Calculated properties

At the GGA-PBEsol level, Zn3Cd2Se3TeS (space group Cm, monoclinic) shows a volume of the unit cell (20 atoms) of 495.5 Å³ and a volume per atom of 24.78 Å³.

According to GGA-PBE, Al2Cu5Pt (space group R-3m, rhombohedral) has a volume of the unit cell (hexagonal axes) of 312.4 Å³ and a number of atoms in the cell of 24.